Computed values

hexagonal In3Ag2CuY3 (P-62m) by PBEsol -> unit-cell volume (Z = 1) 194.7 Å³, volume per atom 21.63 Å³
orthorhombic GaZnSr (Imm2) by HSE06 -> unit-cell volume (Z = 4) 289.8 Å³, volume per atom 24.15 Å³
tetragonal PtFe2Ru (P4/mmm) by PBEsol -> unit-cell volume 50.99 Å³, number of atoms in the cell 4
monoclinic CdMg2GeSe4 (Cm) by rev-vdW-DF2 -> unit-cell volume (16 atoms) 349.7 Å³
MgCeNi2P2 (P-3m1) by r2SCAN+rVV10 -> unit-cell volume (Z = 1) 92.17 Å³, volume per atom 15.36 Å³
ScInN2 (Pmmn) by PBEsol -> unit-cell volume 94.83 Å³, number of formula units Z 2
CsCl-type MgRh (Pm-3m) by r2SCAN -> unit-cell volume (Z = 1) 29.45 Å³, volume per atom 14.73 Å³
SnGe5 (P3m1) by PBE -> unit-cell volume 155.6 Å³, number of formula units Z 1
tetragonal AuAgRh2Hf8 (I4/mmm) by r2SCAN -> unit-cell volume 468.6 Å³, number of formula units Z 2
monoclinic RhCuK2Cl6 (C2/m) by rev-vdW-DF2 -> unit-cell volume 479.4 Å³, number of atoms in the cell 20
orthorhombic W2TaHfSi2 (Fmm2) by r2SCAN -> unit-cell volume (24 atoms) 374.7 Å³, volume per atom 15.61 Å³
monoclinic TiHf (C2) by PBEsol -> unit-cell volume 229.3 Å³, number of formula units Z 6